formula	symmetry	theory	unit cell volume (hexagonal axes) [Å³]	number of atoms in the cell
rhombohedral MoV3Ti2	#166	HSE06	269.9	18